manganese iron germanide (MnFeGe) (#164)
functional: r²SCAN
modulus of elasticity in shear: 56 GPa
elastic modulus: 141 GPa

titanium molybdenum germanide (Ti2MoGe2) (#127)
functional: r²SCAN
modulus of elasticity in shear: 87 GPa
elastic modulus: 223 GPa

intermetallic MgCrAu6 (#123)
functional: r²SCAN
modulus of elasticity in shear: 26.4 GPa
elastic modulus: 74.3 GPa
Poisson's ratio ν: 0.41
calculated density: 15.2 g/cm3
modulus of hydrostatic compression: 132 GPa
Ranganathan–Ostoja-Starzewski anisotropy index: 0.49

Ho2Cu(SO4)2(TeO3)2 (#2)
functional: r²SCAN
modulus of elasticity in shear: 37.4 GPa
elastic modulus: 93.3 GPa
Poisson's ratio ν: 0.25
calculated density: 5.62 g/cm3
modulus of hydrostatic compression: 59.7 GPa
Ranganathan–Ostoja-Starzewski anisotropy index: 0.66

BeSiAsP (Cc)
functional: r²SCAN
modulus of elasticity in shear: 70 GPa
elastic modulus: 167 GPa

intermetallic Mg3Rh2PdSn3 (#189)
functional: r²SCAN
modulus of elasticity in shear: 44.0 GPa
elastic modulus: 116 GPa
Poisson's ratio ν: 0.32
calculated density: 7.66 g/cm3
modulus of hydrostatic compression: 102 GPa
Ranganathan–Ostoja-Starzewski anisotropy index: 0.35

intermetallic Zr2RhGa3 (#8)
functional: r²SCAN
modulus of elasticity in shear: 56.5 GPa
elastic modulus: 149 GPa
Poisson's ratio ν: 0.32
calculated density: 7.92 g/cm3
modulus of hydrostatic compression: 134 GPa
Ranganathan–Ostoja-Starzewski anisotropy index: 0.27

YSiO (R-3m)
functional: r²SCAN
modulus of elasticity in shear: 70.4 GPa
elastic modulus: 175 GPa
Poisson's ratio ν: 0.24
calculated density: 4.28 g/cm3
modulus of hydrostatic compression: 113 GPa
Ranganathan–Ostoja-Starzewski anisotropy index: 0.13

PdPt2Te4 (C2/m)
functional: r²SCAN
modulus of elasticity in shear: 23.5 GPa
elastic modulus: 63.9 GPa
Poisson's ratio ν: 0.36
calculated density: 9.89 g/cm3
modulus of hydrostatic compression: 69.5 GPa
Ranganathan–Ostoja-Starzewski anisotropy index: 0.68

SrMgIr2Ga2 (P-3m1)
functional: r²SCAN
modulus of elasticity in shear: 45.2 GPa
elastic modulus: 116 GPa
Poisson's ratio ν: 0.28
calculated density: 8.98 g/cm3
modulus of hydrostatic compression: 83.9 GPa
Ranganathan–Ostoja-Starzewski anisotropy index: 0.89

intermetallic TaVAl (#74)
functional: r²SCAN
modulus of elasticity in shear: 109 GPa
elastic modulus: 270 GPa

barium thorium sulfide (BaThS3) (#63)
functional: r²SCAN
modulus of elasticity in shear: 25 GPa
elastic modulus: 66 GPa

intermetallic Ca4Pd3Au (#123)
functional: r²SCAN
modulus of elasticity in shear: 26.2 GPa
elastic modulus: 68.6 GPa
Poisson's ratio ν: 0.31
calculated density: 6.37 g/cm3
modulus of hydrostatic compression: 59.8 GPa
Ranganathan–Ostoja-Starzewski anisotropy index: 0.00

thallium palladium sulfide (TlPd2S3) (#164)
functional: r²SCAN
modulus of elasticity in shear: 18 GPa
elastic modulus: 45 GPa

intermetallic Tb2FeGa8 (#123)
functional: r²SCAN
modulus of elasticity in shear: 52 GPa
elastic modulus: 127 GPa

LaAlGe2 (P-3m1)
functional: r²SCAN
modulus of elasticity in shear: 28.4 GPa
elastic modulus: 75.2 GPa
Poisson's ratio ν: 0.32
calculated density: 5.60 g/cm3
modulus of hydrostatic compression: 71.2 GPa
Ranganathan–Ostoja-Starzewski anisotropy index: 2.3

MnTiW4Se12 (P-6)
functional: r²SCAN
modulus of elasticity in shear: 22 GPa
elastic modulus: 55 GPa

GeWO4 (#12)
functional: r2SCAN+rVV10
modulus of elasticity in shear: 139 GPa
elastic modulus: 359 GPa

half-Heusler TiNiSb
functional: GGA-PBEsol
modulus of elasticity in shear: 64 GPa
elastic modulus: 168 GPa

Fe5Ni7 (C2/m)
functional: r²SCAN
modulus of elasticity in shear: 67.4 GPa
elastic modulus: 181 GPa
Poisson's ratio ν: 0.35
calculated density: 8.60 g/cm3
modulus of hydrostatic compression: 194 GPa
Ranganathan–Ostoja-Starzewski anisotropy index: 3.7

intermetallic Fe2CoAl8 (#12)
functional: r²SCAN
modulus of elasticity in shear: 68.7 GPa
elastic modulus: 170 GPa
Poisson's ratio ν: 0.24
calculated density: 4.08 g/cm3
modulus of hydrostatic compression: 109 GPa
Ranganathan–Ostoja-Starzewski anisotropy index: 0.44

(AsH3)(H2S)7(As4S4)4 (#1)
functional: r2SCAN+rVV10
modulus of elasticity in shear: 5 GPa
elastic modulus: 12 GPa

hafnium cobalt silicide (Hf3Co2Si3) (#63)
functional: r²SCAN
modulus of elasticity in shear: 112 GPa
elastic modulus: 278 GPa
Poisson's ratio ν: 0.24
calculated density: 10.2 g/cm3
modulus of hydrostatic compression: 178 GPa
Ranganathan–Ostoja-Starzewski anisotropy index: 0.21

manganese palladium antimonide (MnPd6Sb2) (#12)
functional: r²SCAN
modulus of elasticity in shear: 33.9 GPa
elastic modulus: 94.1 GPa
Poisson's ratio ν: 0.39
calculated density: 10.6 g/cm3
modulus of hydrostatic compression: 138 GPa
Ranganathan–Ostoja-Starzewski anisotropy index: 1.1